DFT-r2SCAN run on wurtzite AlN, defect pair of an Al monovacancy and N-site C (remark: C_N–v_Al(+5) can rearrange into a lower defect; C_N–v_Al(+5) may not be converged; C_N–v_Al(+4) can rearrange into a lower defect; C_N–v_Al(+4) may not be converged; C_N–v_Al can rearrange into a lower defect) finished: charge-state transition level (5+/4+) referenced to the VBM = -0.45 eV